First-principles data

orthorhombic NiSi (001) on top of hexagonal CaIn2P2 (0001)
functional: r2SCAN+rVV10 with HSE06 band edges
remark: this method failed a lab check: a barrier's change between two metals on one substrate
electron barrier height: 1.14 eV
hole barrier height: 0.00 eV

ScVGe [#139]
functional: r²SCAN
absolute value of the nuclear quadrupole coupling constant of vanadium: 0.505 MHz
highest-frequency V NQR line: 0.108 MHz
germanium electric field gradient (Vzz): -0.05 ×10²¹ V/m²
electric field gradient asymmetry η at the germanium nucleus: 0.00
absolute value of the nuclear quadrupole coupling constant of germanium: 0.222 MHz
highest-frequency Ge NQR line: 0.037 MHz

scheelite-type BaWO4 [I41/a], at 600 K
functional: r²SCAN
phonon frequency below which 50% of the heat is carried: 42 cm^-1
phonon frequency below which 90% of the heat is carried: 173 cm^-1

MgZnMoO4 [#74]
functional: r2SCAN+U
E(VB) − E(VB−1) in the spin channel of the valence-band maximum: 0.93 eV

K2CaInSb2 [#72]
functional: r2SCAN+rVV10
Sb 5s-band center vs. EF (occupied states): -9.40 eV
number of 5p electrons per antimony atom in filled states: 4.3
Sb 5p-band center vs. EF (occupied states): -2.39 eV

Be2Si2As3P [#5]
functional: r2SCAN+SOC
r²SCAN bandgap including SOC: 1.19 eV

cryolite-type Na3CuF6
functional: r²SCAN
spontaneous magnetization: 0.20 T

C9H13N5O5 [P21]
functional: r2SCAN+rVV10
energy above the hull (EAH): 229 meV per atom
E_coh per atom: 4.67 eV/atom
ρ_calc: 1.63 g/cm³

Ba6Al3InO12 [#38]
functional: MACE-MPA-0 (machine-learned potential)
remark: doubtful: the cell and its end members may not have kept one structure
mixing energy relative to Ba3In2O6 and Ba3Al2O6 in the I4/mmm structure: 1.841 meV per atom

AgInTe2 [I-42d], -1.6% biaxial strain in the (100) plane
functional: GW (G₀W₀@HSE06)
computed energy band gap: 1.10 eV
measured: unstrained AgInTe2 (chalcopyrite, I-42d): band gap 0.96 eV

Cu4SnS4 [Pnma]
functional: r²SCAN
ρ_calc: 5.06 g/cm³
measured: density 4.972 g/cm³ (β, orthorhombic, 298 K, from X-rays)

Sr3MgGe2O8 [#15]
functional: r²SCAN
conduction-band Fröhlich electron–phonon coupling constant: 2.73
polaronic binding energy of a conduction electron: 139 meV
polaronic electron mass: 0.72 m₀
mean energy of the longitudinal polar phonons: 49 meV